crystal, symmetry, functional, conduction-band effective mass [m0]
Mg₃NiO₄, Cmmm, r2SCAN+U, 4.20
TlBa2DyS5, Cmc21, r2SCAN+rVV10, 0.27